Simulation summary

Calculations on HfSSe [P3̄m1] with optB88-vdW yield a unit cell volume of 144.0 Å³, a number of atoms in the cell of 6 and a volume per atom of 24.00 Å³. Calculations on PaAl₃ [P6₃/mmc] with GGA-PBEsol yield a unit cell volume of 153.0 Å³, a number of atoms in the cell of 8 and a volume per atom of 19.12 Å³. With r²SCAN, we obtain for ScZr₂NbC₄ [P1̄] a unit cell volume of 198.7 Å³ and a number of formula units Z of 2. Calculations on CaLa₂Zn₃ [P4/mmm] with HSE yield a unit cell volume (6 atoms) of 160.2 Å³. With GGA-PBEsol, we obtain for rhombohedral LaGaO3 [R-3c] a unit cell volume (hexagonal axes) of 349.9 Å³ and a number of formula units Z of 6. Calculations on Co3Se4 [C2/m] with MACE-MPA-0 (machine-learned potential) yield a unit cell volume (Z = 2) of 229.2 Å³. With r2SCAN+rVV10, we obtain for NaFe₄S₄ [Cmmm] a unit cell volume of 350.8 Å³ and a number of formula units Z of 2. With r2SCAN+rVV10, we obtain for InAsTe3 [P21/m] a unit cell volume (Z = 2) of 301.8 Å³. With SevenNet-l3i5+D3(BJ) (machine-learned potential), we obtain for BaCa₂GaO₄F [I4/mcm] a unit cell volume (36 atoms) of 497.6 Å³ and a volume per atom of 13.82 Å³. With r²SCAN, we obtain for Rh₅CuAl₄ [P4/mmm] a unit cell volume (Z = 1) of 131.0 Å³ and a volume per atom of 13.10 Å³. Calculations on Mn₂NiMoO₆ [R3] with MACE-MPA-0 (machine-learned potential) yield a unit cell volume (hexagonal axes) of 341.3 Å³ and a number of formula units Z of 3. Calculations on Ni₇As [Fm3̄m] with r²SCAN yield a unit cell volume (32 atoms) of 347.8 Å³ and a volume per atom of 10.87 Å³. With GGA-PBE, we obtain for VWGe2Si2 [Cmmm] a unit cell volume (Z = 2) of 170.9 Å³. With MACE-MPA-0 (machine-learned potential), we obtain for Cs₂TaOCl₅ [I4mm] a unit cell volume of 588.2 Å³ and a number of formula units Z of 2. With r²SCAN, we obtain for Ba12Zr9Mo2O36 [P-3m1] a unit cell volume (Z = 1) of 880.3 Å³ and a volume per atom of 14.92 Å³. Calculations on AgTa₂Te₄ [Pm] with r²SCAN yield a unit cell volume (7 atoms) of 183.9 Å³. With MACE-MPA-0 (machine-learned potential), we obtain for GST124 (GeSb₂Te₄) [I4̄m2] a unit cell volume of 449.3 Å³ and a number of atoms in the cell of 14. Calculations on Ca2MgP2O8 [R-3m] with GGA-PBEsol yield a unit cell volume (hexagonal axes, 39 atoms) of 424.7 Å³ and a volume per atom of 10.89 Å³. With PET-OMat-S (machine-learned potential), we obtain for ScBiS [P4/nmm] a unit cell volume (6 atoms) of 144.0 Å³. Calculations on Sc₃Bi₂Te [I4/mmm] with r²SCAN yield a unit cell volume of 319.0 Å³ and a number of formula units Z of 2. With MACE-MPA-0 (machine-learned potential), we obtain for Y₄SeTe₅ [C2/m] a unit cell volume of 690.0 Å³ and a number of atoms in the cell of 20. Calculations on Ca2BrF2 [I4/mmm] with optB86b-vdW yield a unit cell volume of 418.8 Å³ and a number of formula units Z of 4. With LDA, we obtain for Ba₂PtCu [R3m] a unit cell volume (hexagonal axes, 12 atoms) of 400.2 Å³ and a volume per atom of 33.35 Å³. With AM05, we obtain for Li₂MgSn [F4̄3m] a unit cell volume of 307.7 Å³ and a number of atoms in the cell of 16. Calculations on Sc₂SbS [Pmmn] with vdW-DF3-opt2 yield a unit cell volume (Z = 2) of 171.2 Å³. With r²SCAN, we obtain for RhCoInAl [F4̄3m] (remark: doubtful: the cells may be in different spin or electronic states, so their differences needn't come from the stated change) a unit cell volume of 226.2 Å³ and a number of formula units Z of 4. Calculations on gallium(III) sulfide (Ga₂S₃) [R3̄c] with PET-MAD-S 1.6+D3(BJ) (machine-learned potential) yield a unit cell volume (hexagonal axes, 30 atoms) of 536.7 Å³. With MACE-MPA-0+D3(BJ) (machine-learned potential), we obtain for HfPtSe₄ [P1̄] a unit cell volume (12 atoms) of 273.4 Å³. With r²SCAN, we obtain for CaZnBeN2 [Fmmm] a unit cell volume (40 atoms) of 493.2 Å³. Calculations on Ta₅Ga₃ [I4/mcm] with r²SCAN yield a unit cell volume of 531.6 Å³ and a number of atoms in the cell of 32. Calculations on Rb2VBr5 [I4mm] with PET-OMat-S (machine-learned potential) yield a unit cell volume of 617.7 Å³ and a number of formula units Z of 2. With r²SCAN, we obtain for Cu₂ScAlO₄ [P3] a unit cell volume of 631.1 Å³, a number of formula units Z of 7 and a volume per atom of 11.27 Å³.